| Crystal | Theory | Minimum interfacial distance [angstrom] | Interfacial dipole energy [eV] |
|---|---|---|---|
| Cmcm CaAg(001) on Fm-3m NaF(100) | r²SCAN+rVV10 | 2.33 | 2.10 |
| Fm-3m HfN(100) deposited on R-3m NaTlO₂(10-11) | r²SCAN+rVV10 | 1.85 | -1.58 |
| R-3m Bi(0001) deposited on P4/nmm LaOF(101) | r²SCAN+rVV10 | 2.61 | 0.786 |
| Fm-3m Cu(111) deposited on Cmcm La₃TaO₇(001), coincidence cell 2 | r²SCAN+rVV10 | 1.98 | 1.30 |
| Pnma SrHfO₃(010) deposited on Fd-3m ZnAl₂O₄(100), coincidence cell 2 | r²SCAN+rVV10 | 1.80 | -0.986 |
| P-6m2 TaN(10-10) on Ibam Na3AgO2(110) | r²SCAN+rVV10 | 1.88 | 4.30 |
| Fm-3m Cu(100) on Ia-3 Y2O3(110) | r²SCAN+rVV10 | 2.00 | 2.29 |
| P4₂/mnm IrO₂(100) deposited on P-62m NaO(10-10) | r²SCAN+rVV10 | 1.94 | 3.90 |